* Ag$_2$HgSnS$_4$ (I$\bar{4}$2m): r2SCAN+rVV10 second-order elastic constant C$_{11}$ 68.6 GPa, second-order elastic constant C$_{12}$ 56.3 GPa, second-order elastic constant C$_{13}$ 55.6 GPa, second-order elastic constant C$_{33}$ 74.2 GPa, second-order elastic constant C$_{44}$ 16.5 GPa, second-order elastic constant C$_{66}$ 21.3 GPa
* YBi$_3$V$_4$O$_{16}$ (C222): r²SCAN second-order elastic constant C$_{11}$ 295 GPa, second-order elastic constant C$_{12}$ 90.1 GPa, second-order elastic constant C$_{13}$ 90.9 GPa, second-order elastic constant C$_{22}$ 142 GPa, second-order elastic constant C$_{23}$ 120 GPa, second-order elastic constant C$_{33}$ 143 GPa
* ScHfZn2 (P4/mmm): r²SCAN second-order elastic constant C$_{11}$ 128 GPa, second-order elastic constant C$_{12}$ 81.0 GPa, second-order elastic constant C$_{13}$ 89.6 GPa, second-order elastic constant C$_{33}$ 130 GPa, second-order elastic constant C$_{44}$ 81.3 GPa, second-order elastic constant C$_{66}$ 81.1 GPa
* AgPF$_6$ (Fm$\bar{3}$m): r²SCAN second-order elastic constant C$_{11}$ 60.1 GPa, second-order elastic constant C$_{12}$ 16.5 GPa, second-order elastic constant C$_{44}$ 0.6 GPa
* La$_2$Pt$_4$B (P2$_1$/m): r²SCAN (remark: elastically unstable) second-order elastic constant C$_{44}$ -4.2 GPa, second-order elastic constant C$_{55}$ 31.6 GPa, second-order elastic constant C$_{66}$ 15.2 GPa, second-order elastic constant C$_{15}$ 4.9 GPa, second-order elastic constant C$_{25}$ -11.8 GPa, second-order elastic constant C$_{35}$ 10.5 GPa
* Ag2HgSnTeS3 (Cm): r2SCAN+rVV10 second-order elastic constant C$_{11}$ 77.2 GPa, second-order elastic constant C$_{12}$ 25.5 GPa, second-order elastic constant C$_{13}$ 44.4 GPa, second-order elastic constant C$_{22}$ 62.3 GPa, second-order elastic constant C$_{23}$ 37.8 GPa, second-order elastic constant C$_{33}$ 60.4 GPa
* CuC$_6$N$_2$H$_4$SCl (Ima2): r2SCAN+rVV10 second-order elastic constant C$_{11}$ 109 GPa, second-order elastic constant C$_{12}$ 11.1 GPa, second-order elastic constant C$_{13}$ 10.8 GPa, second-order elastic constant C$_{22}$ 26.3 GPa, second-order elastic constant C$_{23}$ 12.3 GPa, second-order elastic constant C$_{33}$ 28.4 GPa
* Sr$_2$In$_5$Sn$_4$ (C2/m): r²SCAN second-order elastic constant C$_{46}$ -4.4 GPa
* Ta$_2$Si (Pnma): r²SCAN second-order elastic constant C$_{11}$ 390 GPa, second-order elastic constant C$_{12}$ 188 GPa, second-order elastic constant C$_{13}$ 107 GPa, second-order elastic constant C$_{22}$ 309 GPa, second-order elastic constant C$_{23}$ 144 GPa, second-order elastic constant C$_{33}$ 411 GPa
* Fe$_2$Ni$_5$Ga (Fmmm): r²SCAN second-order elastic constant C$_{11}$ 340 GPa, second-order elastic constant C$_{12}$ 166 GPa, second-order elastic constant C$_{13}$ 80.9 GPa, second-order elastic constant C$_{22}$ 269 GPa, second-order elastic constant C$_{23}$ 172 GPa, second-order elastic constant C$_{33}$ 325 GPa
* CaMg3GeN4 (I41/a): r²SCAN second-order elastic constant C$_{11}$ 198 GPa, second-order elastic constant C$_{12}$ 91.4 GPa, second-order elastic constant C$_{13}$ 67.2 GPa, second-order elastic constant C$_{33}$ 196 GPa, second-order elastic constant C$_{44}$ 54.0 GPa, second-order elastic constant C$_{66}$ 93.3 GPa
* La$_3$BiO$_7$ (Cmcm): r²SCAN second-order elastic constant C$_{11}$ 198 GPa, second-order elastic constant C$_{12}$ 88.6 GPa, second-order elastic constant C$_{13}$ 89.0 GPa, second-order elastic constant C$_{22}$ 221 GPa, second-order elastic constant C$_{23}$ 107 GPa, second-order elastic constant C$_{33}$ 238 GPa
* Al2VS4 (C2/m): r²SCAN second-order elastic constant C$_{46}$ -13.7 GPa
* LaAgIn (Imm2): r²SCAN second-order elastic constant C$_{11}$ 120 GPa, second-order elastic constant C$_{12}$ 34.4 GPa, second-order elastic constant C$_{13}$ 48.0 GPa, second-order elastic constant C$_{22}$ 82.5 GPa, second-order elastic constant C$_{23}$ 39.2 GPa, second-order elastic constant C$_{33}$ 104 GPa
* rhombohedral alite (Ca$_3$SiO$_5$): r²SCAN second-order elastic constant C$_{11}$ 191 GPa, second-order elastic constant C$_{12}$ 105 GPa, second-order elastic constant C$_{13}$ 53.0 GPa, second-order elastic constant C$_{33}$ 178 GPa, second-order elastic constant C$_{44}$ 52.3 GPa, second-order elastic constant C$_{14}$ -4.6 GPa
* CrRhPd2 (P4/mmm): r²SCAN second-order elastic constant C$_{11}$ 261 GPa, second-order elastic constant C$_{12}$ 146 GPa, second-order elastic constant C$_{13}$ 155 GPa, second-order elastic constant C$_{33}$ 268 GPa, second-order elastic constant C$_{44}$ 112 GPa, second-order elastic constant C$_{66}$ 105 GPa
* ordered Zr$_{0.5}$Ti$_{0.5}$As (P$\bar{3}$m1): r²SCAN second-order elastic constant C$_{11}$ 190 GPa, second-order elastic constant C$_{12}$ 82.5 GPa, second-order elastic constant C$_{13}$ 92.6 GPa, second-order elastic constant C$_{33}$ 217 GPa, second-order elastic constant C$_{44}$ 115 GPa, second-order elastic constant C$_{14}$ -5.8 GPa
* Ca$_{13}$Ir$_2$ (P$\bar{1}$): r²SCAN second-order elastic constant C$_{11}$ 33.5 GPa, second-order elastic constant C$_{12}$ 9.9 GPa, second-order elastic constant C$_{13}$ 10.5 GPa, second-order elastic constant C$_{22}$ 34.2 GPa, second-order elastic constant C$_{23}$ 12.3 GPa, second-order elastic constant C$_{33}$ 35.0 GPa
* CaNiBN (P4/nmm): r²SCAN second-order elastic constant C$_{11}$ 224 GPa, second-order elastic constant C$_{12}$ 99.7 GPa, second-order elastic constant C$_{13}$ 89.7 GPa, second-order elastic constant C$_{33}$ 244 GPa, second-order elastic constant C$_{44}$ 77.8 GPa, second-order elastic constant C$_{66}$ 123 GPa
* Ba2HfSeS3 (Immm): r2SCAN+rVV10 second-order elastic constant C$_{44}$ 22.4 GPa, second-order elastic constant C$_{55}$ 21.9 GPa, second-order elastic constant C$_{66}$ 24.3 GPa
* SnAs$_2$O$_4$ (P2$_1$/c): r²SCAN second-order elastic constant C$_{46}$ 0.9 GPa
* La$_2$Pt$_2$Sb (P4/mbm): r²SCAN second-order elastic constant C$_{11}$ 124 GPa, second-order elastic constant C$_{12}$ 67.5 GPa, second-order elastic constant C$_{13}$ 76.7 GPa, second-order elastic constant C$_{33}$ 140 GPa, second-order elastic constant C$_{44}$ 22.9 GPa, second-order elastic constant C$_{66}$ 33.6 GPa
* CuCd$_2$GaS$_4$ (Cm): r²SCAN second-order elastic constant C$_{11}$ 110 GPa, second-order elastic constant C$_{12}$ 45.3 GPa, second-order elastic constant C$_{13}$ 54.1 GPa, second-order elastic constant C$_{22}$ 94.6 GPa, second-order elastic constant C$_{23}$ 47.6 GPa, second-order elastic constant C$_{33}$ 87.5 GPa
* Li$_2$CuO$_2$ (C2/m): r²SCAN second-order elastic constant C$_{46}$ 7.1 GPa
* ZnFeF$_5$ (P2$_1$/c): r2SCAN+U second-order elastic constant C$_{11}$ 48.3 GPa, second-order elastic constant C$_{12}$ 23.2 GPa, second-order elastic constant C$_{13}$ -3.5 GPa, second-order elastic constant C$_{22}$ 91.2 GPa, second-order elastic constant C$_{23}$ 7.3 GPa, second-order elastic constant C$_{33}$ 88.8 GPa
* BaPtZnIn (R3m): r²SCAN second-order elastic constant C$_{11}$ 105 GPa, second-order elastic constant C$_{12}$ 57.7 GPa, second-order elastic constant C$_{13}$ 32.1 GPa, second-order elastic constant C$_{33}$ 71.1 GPa, second-order elastic constant C$_{44}$ 11.8 GPa, second-order elastic constant C$_{14}$ -3.9 GPa
* Ca(PF6)F (P-1): r²SCAN second-order elastic constant C$_{11}$ 100 GPa, second-order elastic constant C$_{12}$ 21.6 GPa, second-order elastic constant C$_{13}$ 17.9 GPa, second-order elastic constant C$_{22}$ 83.2 GPa, second-order elastic constant C$_{23}$ 47.3 GPa, second-order elastic constant C$_{33}$ 76.0 GPa
* Li$_7$Nb$_8$O$_{24}$ (P1): r²SCAN second-order elastic constant C$_{44}$ 65.2 GPa, second-order elastic constant C$_{55}$ 58.0 GPa, second-order elastic constant C$_{66}$ 67.9 GPa, second-order elastic constant C$_{14}$ -4.8 GPa, second-order elastic constant C$_{15}$ 7.1 GPa, second-order elastic constant C$_{16}$ 7.3 GPa
* ordered Sb$_2$Se$_{2.625}$S$_{0.375}$ (P$\bar{1}$): r2SCAN+rVV10 second-order elastic constant C$_{44}$ 9.0 GPa, second-order elastic constant C$_{55}$ 12.2 GPa, second-order elastic constant C$_{66}$ 20.4 GPa, second-order elastic constant C$_{14}$ -0.2 GPa, second-order elastic constant C$_{15}$ 0.0 GPa, second-order elastic constant C$_{16}$ 11.6 GPa
* Zr$_2$IrAs (P2$_1$/m): r²SCAN second-order elastic constant C$_{44}$ 92.6 GPa, second-order elastic constant C$_{55}$ 63.6 GPa, second-order elastic constant C$_{66}$ 87.1 GPa, second-order elastic constant C$_{15}$ -26.5 GPa, second-order elastic constant C$_{25}$ -9.3 GPa, second-order elastic constant C$_{35}$ -11.5 GPa
* Y$_6$P$_3$SeS$_2$ (C2/m): r²SCAN second-order elastic constant C$_{44}$ 90.4 GPa, second-order elastic constant C$_{55}$ 51.4 GPa, second-order elastic constant C$_{66}$ 47.9 GPa, second-order elastic constant C$_{15}$ 21.3 GPa, second-order elastic constant C$_{25}$ -10.0 GPa, second-order elastic constant C$_{35}$ -6.4 GPa
* C$_{15}$H$_{12}$N$_4$ (P$\bar{1}$): r2SCAN+rVV10 second-order elastic constant C$_{11}$ 18.4 GPa, second-order elastic constant C$_{12}$ 8.0 GPa, second-order elastic constant C$_{13}$ 7.6 GPa, second-order elastic constant C$_{22}$ 32.2 GPa, second-order elastic constant C$_{23}$ 14.9 GPa, second-order elastic constant C$_{33}$ 19.8 GPa